First-principles data

* ordered Sr0.25Ca0.75Se [Cmmm]: r2SCAN+rVV10 V_zz(Sr) -0.38 ×10²¹ V/m², EFG asymmetry parameter η at the Sr site 0.97, magnitude of the Sr quadrupole coupling constant 2.81 MHz, highest Sr NQR frequency 0.430 MHz